DFT results

1T-niobium disulfide (P-3m1, no. 164); optB86b-vdW; magnetic moment 0.00 μB per formula unit